Computed values

Calculations on trigonal Al2MoFe3 [No. 156] with r2SCAN yield a unit cell volume (6 atoms) of 79.05 Å³. Calculations on monoclinic Y3SbTe6 [No. 12] with r2SCAN+rVV10 yield a unit cell volume (20 atoms) of 695.4 Å³ and a volume per atom of 34.77 Å³. With HSE06, we obtain for tetragonal RbHS [No. 107] a unit cell volume (6 atoms) of 179.2 Å³ and a volume per atom of 29.87 Å³. Calculations on rhombohedral NbSc2NaO6 [No. 146] with PBEsol yield a unit cell volume (hexagonal axes) of 359.1 Å³, a number of formula units Z of 3 and a volume per atom of 11.97 Å³. With r2SCAN, we obtain for BaCoO2 [C2] a unit cell volume of 793.9 Å³ and a number of formula units Z of 12. Calculations on Cu4As [I4/m] with r2SCAN yield a unit cell volume of 125.1 Å³ and a number of formula units Z of 2. With r2SCAN+D3(BJ)-ATM, we obtain for Ag3GaTe4 [I-42m] a unit cell volume (16 atoms) of 485.5 Å³ and a volume per atom of 30.35 Å³. With r2SCAN, we obtain for triclinic RuNiIr6Rh4 [No. 2] a unit cell volume of 164.7 Å³ and a number of atoms in the cell of 12. With r2SCAN, we obtain for tetragonal WTi2Zr [No. 123] a unit cell volume (4 atoms) of 72.59 Å³. With PET-OMat-S (machine-learned potential), we obtain for tetragonal Te5Se3 [No. 139] a unit cell volume (16 atoms) of 462.0 Å³. Calculations on K2ICl [P4/mmm] with PET-OMAD-S (machine-learned potential) yield a unit cell volume of 149.8 Å³ and a number of formula units Z of 1. Calculations on orthorhombic NbTaAs2 [No. 44] with r2SCAN yield a unit cell volume of 139.9 Å³, a number of atoms in the cell of 8 and a volume per atom of 17.48 Å³. With WC, we obtain for Ti2InGa [P4/mmm] a unit cell volume of 67.93 Å³ and a number of formula units Z of 1. With r2SCAN, we obtain for orthorhombic PbRb2O2F2 [No. 55] a unit cell volume of 264.2 Å³, a number of atoms in the cell of 14 and a volume per atom of 18.87 Å³. Calculations on rhombohedral HfPbO3 [No. 148] with PET-OMat-S (machine-learned potential) yield a unit cell volume (hexagonal axes, 30 atoms) of 538.6 Å³. Calculations on NaAgHgBr4 [Imma] with r2SCAN+rVV10 yield a unit cell volume of 809.5 Å³, a number of atoms in the cell of 28 and a volume per atom of 28.91 Å³.